According to r2SCAN+U, K2FeO3 (Pbcn) has a formation energy of -1.6 eV per atom.